r²SCAN run on orthorhombic Fe5 Ir1 in Cmmm finished: unscreened plasma energy of free electrons = 5.41 eV, least unscreened plasma energy over polarisations = 5.31 eV, lowest plasmon = 15.45 eV, plasmonic quality −ε1/ε2 at 633 nm = 0.09, sunlight absorbed by an opaque piece = 39 %, daylight through a 10 nm film = 22 %
r²SCAN+rVV10 run on orthorhombic N1 Ti3 Zn1 in Cmcm finished: net magnetic moment = 0.00 μB/atom
r²SCAN with HSE06 band edges run on rhombohedral O6 Sc1 Y3 in R-3, Y vacancy (V(Y)) finished: emission width at 300 K (electron capture at charge -2) = 0.68 eV
HSE06 run on glassy Al3NO3, F incorporated on the N site (F(N)), mean over sites (remark: this method failed its lab check in oxides; a learned potential made the glass) finished: effective correlation energy U (charge +1) = -1.08 eV
r²SCAN run on Mg4Zn7 in C2/m finished: states at the Fermi level per eV per atom of its element (Zn 3d) = 0.005
r²SCAN run on orthorhombic B1 C1 Pr1 in P2_12_12_1 finished: nearest neighbours (B–C) = 1.46 Å, nearest neighbours (Pr–C) = 2.57 Å
r²SCAN run on orthorhombic Ba4 Ga1 O1 in Pmn2_1 finished: states at the Fermi level per eV per atom of its element (Ba 5d) = 0.45, states at the Fermi level per eV per atom of its element (Ga 4s) = 0.020, states at the Fermi level per eV per atom of its element (Ga 4p) = 1.08, states at the Fermi level per eV per atom of its element (O 2p) = 0.027
r²SCAN run on tetragonal Ga4 Mg4 Sr5 in I4/m finished: bulk modulus = 32 GPa